Simulation summary

Formula, Space group, System, Method, Remark, Result, expt.
WFe3Si2, P4/mmm, -0.75% uniaxial strain along [100], SevenNet-0 (machine-learned potential), -, wavenumber of the lowest-lying optical phonon at the Brillouin zone centre (negative if imaginary) 97.84 1/cm, -
YCuGa2Al, I-4m2, -, DFT (r2SCAN), "metallic, and in good metals electrons carry most of the heat", bulk/shear modulus ratio 1.50; compressional wave velocity 5.49 km s⁻¹; transverse speed of sound 3.26 km s⁻¹; average sound velocity 3.61 km s⁻¹; Θ_D 414 K; κ_min 0.99 W m-1 K-1, -
Ba₂CN₂BrI, Cm, at a pressure of 1.5 GPa, DFT-PBEsol, -, volume 26 A^3/atom, -
La₄Si₂O₇S₃, I4₁/amd, -, DFT (r2SCAN), -, shear modulus of elasticity 49.4 GPa; modulus of elasticity 129 GPa; Poisson's ratio 0.31; calculated density 5.10 g cm⁻³; bulk modulus B 113 GPa; universal anisotropy index A^U 0.37, "density 5.18 g/cm³ (tetragonal, single crystal, calculated from X-ray cell)"